Simulation summary

DFT (r2SCAN) run on Mg2Tl in P-62m finished: ħω_p,a = 4.1 eV, ħω_p,c = 7.0 eV
PBEsol+SOC run on Ca4PtZn3 in Pmm2 finished: ħω_p,a = 3.7 eV, ħω_p,b = 4.6 eV, ħω_p,c = 2.7 eV
PBEsol+SOC run on YTiPt6 in P4/mmm finished: ωp = 3.2 eV, Fermi velocity vF (rms) = 0.37 ×10⁶ m/s, electron–phonon coupling-weighted log-average phonon energy ħω_log = 13 meV, α²F(ω)/ω-weighted RMS phonon energy = 16 meV, product λ⟨ω²⟩ of electron-phonon coupling strength and mean-square phonon energy = 42 meV², energy below which phonons contribute 50% of the EPC constant λ = 14 meV
DFT (r2SCAN) run on ScMo in P4/nmm finished: ωp = 3.9 eV, Fermi velocity vF (rms) = 0.41 ×10⁶ m/s, electron–phonon coupling-weighted log-average phonon energy ħω_log = 19 meV, α²F(ω)/ω-weighted RMS phonon energy = 23 meV, product λ⟨ω²⟩ of electron-phonon coupling strength and mean-square phonon energy = 130 meV², energy below which phonons contribute 50% of the EPC constant λ = 22 meV
DFT (r2SCAN) run on MgIr2 in P6_3/mmc finished: ħω_p,a = 4.8 eV, ħω_p,c = 4.2 eV
DFT (r2SCAN) run on Sc4GeTe3 in Cmmm finished: ωp = 3.2 eV, Fermi velocity vF (rms) = 0.44 ×10⁶ m/s, spin-summed Fermi-level DOS = 0.51 per eV per atom, electron-phonon coupling strength = 0.27, electron-phonon coupling parameter for transport = 0.32, phonon energy at which the cumulative transport electron-phonon coupling reaches half its total = 20 meV
DFT (r2SCAN) run on Ni3Si in Pm-3m finished: ωp = 2.0 eV, Fermi velocity vF (rms) = 0.16 ×10⁶ m/s, spin-summed Fermi-level DOS = 0.59 per eV per atom, electron-phonon coupling strength = 0.13, electron-phonon coupling parameter for transport = 0.15, phonon energy at which the cumulative transport electron-phonon coupling reaches half its total = 19 meV
DFT (r2SCAN) run on Zr4SiN2 in Cmcm finished: ωp = 2.9 eV, Fermi velocity vF (rms) = 0.34 ×10⁶ m/s, spin-summed Fermi-level DOS = 0.42 per eV per atom, electron-phonon coupling strength = 0.53, electron-phonon coupling parameter for transport = 0.53, phonon energy at which the cumulative transport electron-phonon coupling reaches half its total = 23 meV
DFT (r2SCAN) run on BaPt5 in P6/mmm finished: ωp = 4.4 eV, Fermi velocity vF (rms) = 0.53 ×10⁶ m/s, spin-summed Fermi-level DOS = 0.51 per eV per atom, electron-phonon coupling strength = 0.31, electron-phonon coupling parameter for transport = 0.35, phonon energy at which the cumulative transport electron-phonon coupling reaches half its total = 10 meV
DFT (r2SCAN) run on distorted rutile MoO2 finished: ωp = 2.4 eV, Fermi velocity vF (rms) = 0.40 ×10⁶ m/s, spin-summed Fermi-level DOS = 0.15 per eV per atom, electron-phonon coupling strength = 0.22, electron-phonon coupling parameter for transport = 0.25, phonon energy at which the cumulative transport electron-phonon coupling reaches half its total = 42 meV
DFT (r2SCAN) run on HoRhIn5 in P4/mmm finished: ħω_p,a = 5.3 eV, ħω_p,c = 4.2 eV
PBEsol+SOC run on ThMg2 in Fd-3m finished: ωp = 3.3 eV, Fermi velocity vF (rms) = 0.37 ×10⁶ m/s, spin-summed Fermi-level DOS = 0.77 per eV per atom, electron-phonon coupling strength = 0.48, electron-phonon coupling parameter for transport = 0.47, phonon energy at which the cumulative transport electron-phonon coupling reaches half its total = 7.0 meV
DFT-PBEsol run on HoVB4 in Pbam finished: ħω_p,a = 1.4 eV, ħω_p,b = 1.6 eV, ħω_p,c = 2.2 eV
DFT-PBEsol run on Ni4GeSi3 in P21/m finished: ωp = 5.2 eV, Fermi velocity vF (rms) = 0.69 ×10⁶ m/s, electron–phonon coupling-weighted log-average phonon energy ħω_log = 22 meV, α²F(ω)/ω-weighted RMS phonon energy = 27 meV, product λ⟨ω²⟩ of electron-phonon coupling strength and mean-square phonon energy = 150 meV², energy below which phonons contribute 50% of the EPC constant λ = 22 meV
DFT (r2SCAN) run on LaSn in Cmcm finished: ωp = 2.9 eV, Fermi velocity vF (rms) = 0.38 ×10⁶ m/s, electron–phonon coupling-weighted log-average phonon energy ħω_log = 10 meV, α²F(ω)/ω-weighted RMS phonon energy = 12 meV, product λ⟨ω²⟩ of electron-phonon coupling strength and mean-square phonon energy = 50 meV², energy below which phonons contribute 50% of the EPC constant λ = 11 meV
DFT (r2SCAN) run on ZrGeSb in P4/nmm finished: ħω_p,a = 5.2 eV, ħω_p,c = 2.4 eV